DFT results

Q: What does r2SCAN shifted to the HSE06 gap give for ordered Hf0.5Ti0.5O2 (P-1)?
A: The photon energy at which the direct absorption coefficient reaches 1 μm⁻¹ is 5.05 eV, the calculated blueshift of the absorption onset from the bandgap is 0.13 eV, the photon energy at which the direct absorption coefficient reaches 10 μm⁻¹ is 5.25 eV, the direct-transition absorption coefficient α(589 nm) is 0.00 per μm and the maximum theoretical PV efficiency for a 0.5-micrometer-thick absorber (direct absorption only) is 0.0 %.

Q: What does r2SCAN+SOC give for Bi2MnZr3Hf3 (P-62m)?
A: The μ_orb of Zr (spins ∥ c) is 0.000 μB, the Zr orbital magnetic moment (spin quantization axis along b) is 0.002 μB and the Mn orbital magnetic moment (spin quantization axis along b) is -0.046 μB.